DFT results

optB86b-vdW+U run on chalcopyrite ZnGeP2 [I-42d] finished: unit cell volume (16 atoms) = 321.5 Å³
r2SCAN run on CaLa2S2F4 [I4/mmm] finished: volume of the conventional unit cell = 310.3 Å³, number of atoms in the cell = 18